According to r2SCAN-L, ferruccite (NaBF4) has an E_form of -3.0 eV atom⁻¹. In experiments on it, the formation enthalpy is -3.1844 eV/atom (298 K).
At the r²SCAN level, Sc3AgAu2 (P4/mmm) shows a main component Vzz of the EFG tensor at Ag of 2.31 ×10²¹ V/m² and a quadrupole asymmetry parameter for silver of 0.00.